Computed values

BaNi9As5 in P63/mmc was studied in r2SCAN, where its Ba 5d projected DOS at the Fermi level (states/eV per Ba atom) equals 0.58, its Ni 3d projected DOS at the Fermi level (states/eV per Ni atom) equals 0.68, its As 4s projected DOS at the Fermi level (states/eV per As atom) equals 0.021 and its As 4p projected DOS at the Fermi level (states/eV per As atom) equals 0.39. Within r2SCAN, Ba6Cu2Sn7 in C2/m is found to have a Ba 5d projected DOS at the Fermi level (states/eV per Ba atom) of 0.48, a Cu 3d projected DOS at the Fermi level (states/eV per Cu atom) of 0.27, a Sn 5s projected DOS at the Fermi level (states/eV per Sn atom) of 0.035 and a Sn 5p projected DOS at the Fermi level (states/eV per Sn atom) of 0.71. Within r2SCAN, La3Mg in I4/mmm is found to have a La 5d projected DOS at the Fermi level (states/eV per La atom) of 1.27 and a La 4f projected DOS at the Fermi level (states/eV per La atom) of 0.11. Within r2SCAN+rVV10, RbCuCrTe2S in P21/m is found to have a Cu 3d projected DOS at the Fermi level (states/eV per Cu atom) of 0.27, a Cr 3d projected DOS at the Fermi level (states/eV per Cr atom) of 0.27, a Te 5s projected DOS at the Fermi level (states/eV per Te atom) of 0.007, a Te 5p projected DOS at the Fermi level (states/eV per Te atom) of 0.56 and a S 3p projected DOS at the Fermi level (states/eV per S atom) of 0.28. SrGaSb in Pnma was studied in r2SCAN+rVV10, where its Sr 4d projected DOS at the Fermi level (states/eV per Sr atom) equals 0.021, its Ga 4s projected DOS at the Fermi level (states/eV per Ga atom) equals 0.042, its Ga 4p projected DOS at the Fermi level (states/eV per Ga atom) equals 0.048, its Sb 5s projected DOS at the Fermi level (states/eV per Sb atom) equals 0.001 and its Sb 5p projected DOS at the Fermi level (states/eV per Sb atom) equals 0.045. Within r2SCAN, MgPtAl in P-62m is found to have a Pt 5d projected DOS at the Fermi level (states/eV per Pt atom) of 0.16 and an Al 3p projected DOS at the Fermi level (states/eV per Al atom) of 0.44. Within r2SCAN, ScMgCu4 in F-43m is found to have a Sc 3d projected DOS at the Fermi level (states/eV per Sc atom) of 0.83 and a Cu 3d projected DOS at the Fermi level (states/eV per Cu atom) of 0.10. Within r2SCAN, Ti5NbNi4 in P4/mmm is found to have a Ti 3d projected DOS at the Fermi level (states/eV per Ti atom) of 1.01, a Nb 4d projected DOS at the Fermi level (states/eV per Nb atom) of 0.48 and a Ni 3d projected DOS at the Fermi level (states/eV per Ni atom) of 0.49. Within r2SCAN, Ni10ZnP3 in P-3m1 is found to have a Ni 3d projected DOS at the Fermi level (states/eV per Ni atom) of 0.48, a Zn 3d projected DOS at the Fermi level (states/eV per Zn atom) of 0.005 and a P 3p projected DOS at the Fermi level (states/eV per P atom) of 0.24. Y5Pd2Sb in I4/mcm was studied in r2SCAN, where its Y 4d projected DOS at the Fermi level (states/eV per Y atom) equals 0.78, its Pd 4d projected DOS at the Fermi level (states/eV per Pd atom) equals 0.11, its Sb 5s projected DOS at the Fermi level (states/eV per Sb atom) equals 0.018 and its Sb 5p projected DOS at the Fermi level (states/eV per Sb atom) equals 0.092. Within r2SCAN, Ti3Fe2Co in P4/mmm is found to have a Ti 3d projected DOS at the Fermi level (states/eV per Ti atom) of 0.36, a Fe 3d projected DOS at the Fermi level (states/eV per Fe atom) of 0.45 and a Co 3d projected DOS at the Fermi level (states/eV per Co atom) of 0.21. Ba5Bi2AsO in Cmc21 was studied in r2SCAN+rVV10, where its Ba 5d projected DOS at the Fermi level (states/eV per Ba atom) equals 0.10, its Bi 6s projected DOS at the Fermi level (states/eV per Bi atom) equals 0.004, its Bi 6p projected DOS at the Fermi level (states/eV per Bi atom) equals 0.68, its As 4s projected DOS at the Fermi level (states/eV per As atom) equals 0.001, its As 4p projected DOS at the Fermi level (states/eV per As atom) equals 0.23 and its O 2p projected DOS at the Fermi level (states/eV per O atom) equals 0.006. Within r2SCAN, La3CoGa3Ge2 in P-62m is found to have a La 5d projected DOS at the Fermi level (states/eV per La atom) of 0.55, a La 4f projected DOS at the Fermi level (states/eV per La atom) of 0.046, a Co 3d projected DOS at the Fermi level (states/eV per Co atom) of 0.60, a Ga 4s projected DOS at the Fermi level (states/eV per Ga atom) of 0.028, a Ga 4p projected DOS at the Fermi level (states/eV per Ga atom) of 0.19 and a Ge 4s projected DOS at the Fermi level (states/eV per Ge atom) of 0.014. Within r2SCAN, PdAuGa2 in P21/m is found to have a Pd 4d projected DOS at the Fermi level (states/eV per Pd atom) of 0.20, an Au 5d projected DOS at the Fermi level (states/eV per Au atom) of 0.084, a Ga 4s projected DOS at the Fermi level (states/eV per Ga atom) of 0.089 and a Ga 4p projected DOS at the Fermi level (states/eV per Ga atom) of 0.26. PrCuGa3 in I4mm was studied in r2SCAN, where its Pr 5d projected DOS at the Fermi level (states/eV per Pr atom) equals 0.53, its Cu 3d projected DOS at the Fermi level (states/eV per Cu atom) equals 0.075, its Ga 4s projected DOS at the Fermi level (states/eV per Ga atom) equals 0.032 and its Ga 4p projected DOS at the Fermi level (states/eV per Ga atom) equals 0.19. NbV2O7 in Pa-3 was studied in r2SCAN+U, where its Nb 4d projected DOS at the Fermi level (states/eV per Nb atom) equals 0.60, its V 3d projected DOS at the Fermi level (states/eV per V atom) equals 0.89 and its O 2p projected DOS at the Fermi level (states/eV per O atom) equals 0.078. Within r2SCAN, SrLa2Ni4Ga2 in C2/m is found to have a Sr 4d projected DOS at the Fermi level (states/eV per Sr atom) of 0.32, a La 5d projected DOS at the Fermi level (states/eV per La atom) of 0.77, a La 4f projected DOS at the Fermi level (states/eV per La atom) of 0.064, a Ni 3d projected DOS at the Fermi level (states/eV per Ni atom) of 0.47, a Ga 4s projected DOS at the Fermi level (states/eV per Ga atom) of 0.027 and a Ga 4p projected DOS at the Fermi level (states/eV per Ga atom) of 0.47. Within r2SCAN, Zr4SnC2Bi in P-6m2 is found to have a Zr 4d projected DOS at the Fermi level (states/eV per Zr atom) of 0.61, a Sn 5s projected DOS at the Fermi level (states/eV per Sn atom) of 0.034, a Sn 5p projected DOS at the Fermi level (states/eV per Sn atom) of 0.31, a C 2p projected DOS at the Fermi level (states/eV per C atom) of 0.069, a Bi 6s projected DOS at the Fermi level (states/eV per Bi atom) of 0.031 and a Bi 6p projected DOS at the Fermi level (states/eV per Bi atom) of 0.42. Within r2SCAN+U+rVV10, KFe3Cl12 in R3c is found to have a Fe 3d projected DOS at the Fermi level (states/eV per Fe atom) of 0.14 and a Cl 3p projected DOS at the Fermi level (states/eV per Cl atom) of 0.43. Sc2FeRu5Si2 in P4/mbm was studied in r2SCAN, where its Sc 3d projected DOS at the Fermi level (states/eV per Sc atom) equals 0.28, its Fe 3d projected DOS at the Fermi level (states/eV per Fe atom) equals 0.27, its Ru 4d projected DOS at the Fermi level (states/eV per Ru atom) equals 0.81 and its Si 3p projected DOS at the Fermi level (states/eV per Si atom) equals 0.16. Within r2SCAN, V3CrGa2C2 in P3m1 is found to have a V 3d projected DOS at the Fermi level (states/eV per V atom) of 0.99, a Cr 3d projected DOS at the Fermi level (states/eV per Cr atom) of 1.08, a Ga 4s projected DOS at the Fermi level (states/eV per Ga atom) of 0.011, a Ga 4p projected DOS at the Fermi level (states/eV per Ga atom) of 0.12 and a C 2p projected DOS at the Fermi level (states/eV per C atom) of 0.061. Sc2RhSi in Amm2 was studied in r2SCAN, where its Sc 3d projected DOS at the Fermi level (states/eV per Sc atom) equals 0.62, its Rh 4d projected DOS at the Fermi level (states/eV per Rh atom) equals 0.45 and its Si 3p projected DOS at the Fermi level (states/eV per Si atom) equals 0.56. Ag4In2Ga in P3m1 was studied in r2SCAN, where its Ag 4d projected DOS at the Fermi level (states/eV per Ag atom) equals 0.053, its In 5s projected DOS at the Fermi level (states/eV per In atom) equals 0.14, its In 5p projected DOS at the Fermi level (states/eV per In atom) equals 0.34, its Ga 4s projected DOS at the Fermi level (states/eV per Ga atom) equals 0.12 and its Ga 4p projected DOS at the Fermi level (states/eV per Ga atom) equals 0.38. Within r2SCAN, Hf2CuGa in Amm2 is found to have a Hf 5d projected DOS at the Fermi level (states/eV per Hf atom) of 1.12, a Cu 3d projected DOS at the Fermi level (states/eV per Cu atom) of 0.19, a Ga 4s projected DOS at the Fermi level (states/eV per Ga atom) of 0.021 and a Ga 4p projected DOS at the Fermi level (states/eV per Ga atom) of 0.27. Within r2SCAN, Ta3Nb4Au in Pmmm is found to have a Ta 5d projected DOS at the Fermi level (states/eV per Ta atom) of 0.75, a Nb 4d projected DOS at the Fermi level (states/eV per Nb atom) of 0.99 and an Au 5d projected DOS at the Fermi level (states/eV per Au atom) of 0.23. ScZnAl in Immm was studied in r2SCAN, where its Sc 3d projected DOS at the Fermi level (states/eV per Sc atom) equals 1.13, its Zn 3d projected DOS at the Fermi level (states/eV per Zn atom) equals 0.020 and its Al 3p projected DOS at the Fermi level (states/eV per Al atom) equals 0.30. TaBe in Cmcm was studied in r2SCAN, where its Ta 5d projected DOS at the Fermi level (states/eV per Ta atom) equals 0.91. PtGa2Al8 in C2/m was studied in r2SCAN, where its Pt 5d projected DOS at the Fermi level (states/eV per Pt atom) equals 0.081, its Ga 4s projected DOS at the Fermi level (states/eV per Ga atom) equals 0.075, its Ga 4p projected DOS at the Fermi level (states/eV per Ga atom) equals 0.25 and its Al 3p projected DOS at the Fermi level (states/eV per Al atom) equals 0.20. Within r2SCAN+rVV10, Ba6SbSe4 in Cmcm is found to have a Ba 5d projected DOS at the Fermi level (states/eV per Ba atom) of 0.16, a Sb 5s projected DOS at the Fermi level (states/eV per Sb atom) of 0.004, a Sb 5p projected DOS at the Fermi level (states/eV per Sb atom) of 0.039 and a Se 4p projected DOS at the Fermi level (states/eV per Se atom) of 0.011. ErIrSn in P-62m was studied in r2SCAN, where its Er 5d projected DOS at the Fermi level (states/eV per Er atom) equals 0.60, its Ir 5d projected DOS at the Fermi level (states/eV per Ir atom) equals 0.49, its Sn 5s projected DOS at the Fermi level (states/eV per Sn atom) equals 0.018 and its Sn 5p projected DOS at the Fermi level (states/eV per Sn atom) equals 0.53. Within r2SCAN, Co5IrPt6 in Immm is found to have a Co 3d projected DOS at the Fermi level (states/eV per Co atom) of 0.69, an Ir 5d projected DOS at the Fermi level (states/eV per Ir atom) of 0.80 and a Pt 5d projected DOS at the Fermi level (states/eV per Pt atom) of 0.29. Within r2SCAN, Fe4Zn in I4/m is found to have a Fe 3d projected DOS at the Fermi level (states/eV per Fe atom) of 0.56 and a Zn 3d projected DOS at the Fermi level (states/eV per Zn atom) of 0.019.